formula  space group  case  functional  remark  result
AgCo4Sn  F-43m, #216  -  DFT-LDA  -  DOS near E_F (about ±0.2 eV) 1.582 states/eV per atom; spin polarisation of the electronic states near the Fermi level -63.57 %; highest spin moment of any atom 1.417 μB
In  Pm-3n, #223  -  r2SCAN meta-GGA  -  DOS near E_F (about ±0.2 eV) 0.502 states/eV per atom
Co4Ti3Mn  Im-3m  -  optB88-vdW  -  DOS near E_F (about ±0.2 eV) 0.948 states/eV per atom; spin polarisation of the electronic states near the Fermi level 6.99 %; highest spin moment of any atom 3.056 μB
Sc5BiTe4(010) surface  Immm, #71  slab thickness = 5.8 Å  r2SCAN meta-GGA  -  DOS near E_F (about ±0.2 eV) 0.755 states/eV per atom
HfRh2Ni  P4/mmm, #123  -  HSE12  -  DOS near E_F (about ±0.2 eV) 0.608 states/eV per atom; average Fermi velocity 4.691 10⁵ m/s
Zn2SSe  Pmmn, #59  -  r2SCAN meta-GGA  doubtful  DOS near E_F (about ±0.2 eV) 0.140 states/eV per atom
MoReS4  Pc  sheet, 2 layers  optB88-vdW  -  DOS near E_F (about ±0.2 eV) 0.607 states/eV per atom
Y5ScAl2O2  Amm2, #38  -  HSE06 hybrid DFT  -  DOS near E_F (about ±0.2 eV) 0.569 states/eV per atom
BaMg2Si2  I4/mmm, #139  -  HISS+SOC  -  DOS near E_F (about ±0.2 eV) 0.103 states/eV per atom
Zr2NbIr  Ama2  -  DFT (PBEsol)  -  DOS near E_F (about ±0.2 eV) 0.931 states/eV per atom; VRH shear modulus G 45.11 GPa; Young's modulus (Voigt–Reuss–Hill average) 124.7 GPa; ν_H 0.382; longitudinal sound speed in the polycrystalline material 4.717 km s⁻¹; v_t (polycrystal) 2.059 km s⁻¹
RuPt2  Immm, #71  -  r2SCAN meta-GGA  -  DOS near E_F (about ±0.2 eV) 1.499 states/eV per atom; average Fermi velocity 3.568 10⁵ m/s
Mg2Ir2P  P4/mbm, #127  -  TM  -  DOS near E_F (about ±0.2 eV) 0.519 states/eV per atom
AgNiP  F-43m, #216  -  rSCAN  -  DOS near E_F (about ±0.2 eV) 0.639 states/eV per atom; average Fermi velocity 6.102 10⁵ m/s
Ca2MgPt4Ge3  P-4m2, #115  -  MS-B86bl  -  DOS near E_F (about ±0.2 eV) 0.566 states/eV per atom
Pt3Ni3Cd2  Pmmm, #47  FM spin arrangement  HSE06 hybrid DFT  -  DOS near E_F (about ±0.2 eV) 0.255 states/eV per atom; spin polarisation of the electronic states near the Fermi level -18.85 %; highest spin moment of any atom 0.936 μB
Pd5Al  C2/m, #12  -  optB86b-vdW  -  DOS near E_F (about ±0.2 eV) 0.824 states/eV per atom